Computed values

DD-r2SCANH predicts that Al1 As2 Ga2 P1 (I-4m2) (-0.8% biaxial strain in the (001) plane) has a computed smallest direct gap of 2.321 eV. r2SCAN with HSE06 band edges predicts that a substitutional C impurity at the O site in Si2ON2 (disilicon dinitride oxide) (Cmc2_1) has an emission width at 300 K (hole capture at charge -1) of 0.69 eV. r2SCAN predicts that Pd2 Pt5 Ti1 (Pbam) has an electrons per atom (filled shells, Ti 3d) of 2.7, a band centre from the Fermi level (filled shells, Ti 3d) of -2.93 eV, an electrons per atom (filled shells, Pd 4d) of 9.2, a band centre from the Fermi level (filled shells, Pd 4d) of -3.13 eV, an electrons per atom (filled shells, Pt 5d) of 9.0 and a band centre from the Fermi level (filled shells, Pt 5d) of -3.35 eV. r2SCAN gives Fe2Pd5 (C2/c) a net moment of 1.18 μB per atom. r2SCAN+rVV10 predicts that Er2 K3 Pr1 Se6 (C2/m) (remark: 4f levels left out) has a computed least direct gap of 2.69 eV. r2SCAN gives Cd1 Gd2 Rh2 (Immm) an absorption of a small sphere in water (400 to 700 nm) of 15 μm²/μm³ and an absorption of a small sphere in water (700 to 1350 nm) of 6.5 μm²/μm³. DD-RSH-CAM gives a substitutional As impurity at the O site in tetragonal barium titanate (P4mm) (site 1b at 0.5 0.5 0.04) (remark: further charges may be stable; By its imaginary polar vibration the perfect crystal would distort at 0 K, and these numbers are for the undistorted form) a transition level above valence band (+3/+1) of 2.96 eV, a transition level below conduction band (+3/+1) of 1.38 eV, a transition level above valence band (+1/-1) of 2.98 eV and a transition level below conduction band (+1/-1) of 1.36 eV. MACE-MPA-0 (machine-learned potential) predicts that C2 Mo3 (R-3c) has an energy of formation of -0.14 eV per atom. As measured, C2 Mo3 (phase not stated) has a formation enthalpy of -64 kJ/mol, or -0.133 eV/atom.